DFT results

Compound; Space group; Method; Result
Tb3CuSiS7; P63; DFT (r2SCAN); "average on-site force constant of Tb 117 N/m; average on-site force constant of Cu 112 N/m; average on-site force constant of Si 313 N/m; average on-site force constant of S 144 N/m"
MoO2; R3m, #160; r2SCAN+U+rVV10; "average on-site force constant of Mo 665 N/m; average on-site force constant of O 274 N/m"
SrNiGe2; Cmcm; DFT (r2SCAN); "average on-site force constant of Sr 88 N/m; average on-site force constant of Ni 108 N/m; average on-site force constant of Ge 102 N/m"
Ni5Ir; P-62m, #189; DFT (r2SCAN); "average on-site force constant of Ni 145 N/m; average on-site force constant of Ir 245 N/m"
Bi2Se3; P21/m; r2SCAN+rVV10; "average on-site force constant of Bi 86 N/m; average on-site force constant of Se 71 N/m"
GaTiSbO6; P42nm, #102; DFT (r2SCAN); "average on-site force constant of Ga 248 N/m; average on-site force constant of Ti 313 N/m; average on-site force constant of Sb 568 N/m; average on-site force constant of O 240 N/m"
Ba3InS4Cl; I4/mcm, #140; r2SCAN+rVV10; "average on-site force constant of Ba 67 N/m; average on-site force constant of In 185 N/m; average on-site force constant of S 94 N/m; average on-site force constant of Cl 49 N/m"
Hg(OH)F; P212121, #19; DFT (r2SCAN); "average on-site force constant of Hg 179 N/m; average on-site force constant of O 335 N/m; average on-site force constant of H 199 N/m; average on-site force constant of F 57 N/m"
CaCrO4; I41/a, #88; DFT (r2SCAN); "average on-site force constant of Ca 91 N/m; average on-site force constant of Cr 969 N/m; average on-site force constant of O 262 N/m"
Y6PdBr10; P-1, #2; r2SCAN+rVV10; "average on-site force constant of Y 121 N/m; average on-site force constant of Pd 207 N/m; average on-site force constant of Br 54 N/m"
LuCuO2; R-3m, #166; DFT (r2SCAN); "average on-site force constant of Lu 227 N/m; average on-site force constant of Cu 177 N/m; average on-site force constant of O 210 N/m"
Zr3Cu4Si4; Immm; DFT (r2SCAN); "average on-site force constant of Zr 158 N/m; average on-site force constant of Cu 122 N/m; average on-site force constant of Si 174 N/m"
CrZrO4; P2/c, #13; r2SCAN+U; "average on-site force constant of Cr 402 N/m; average on-site force constant of Zr 291 N/m; average on-site force constant of O 226 N/m"